DFT results

1. MgSiAsP (space group No. 9): DFT (r2SCAN) averaged LO-phonon energy E_LO 49 meV
2. ordered In0.5Ga0.5Se0.5S0.5 (space group No. 164): r2SCAN+rVV10 and r2SCAN averaged LO-phonon energy E_LO 33 meV
3. Rb2SiAs2 (space group No. 72): r2SCAN+rVV10 and r2SCAN averaged LO-phonon energy E_LO 19 meV
4. LaAuO (space group No. 129): DFT (r2SCAN) averaged LO-phonon energy E_LO 31 meV
5. SrMg2As2 (space group No. 164): r2SCAN+rVV10 and r2SCAN averaged LO-phonon energy E_LO 29 meV
6. InVTe2O8 (space group No. 14): r2SCAN+rVV10 and r2SCAN averaged LO-phonon energy E_LO 51 meV
7. half-Heusler TiPtSn: DFT (r2SCAN) averaged LO-phonon energy E_LO 29 meV
8. BaTh(PO4)2 (space group No. 15): DFT (r2SCAN) averaged LO-phonon energy E_LO 45 meV